Calculated properties

| Compound | Symmetry | Theory | R(450 nm) [%] | R(550 nm) [%] | R(633 nm) [%] | R(650 nm) [%] |
|---|---|---|---|---|---|---|
| La3YNi4 | No. 25 | r²SCAN | 54 | 57 | 56 | 56 |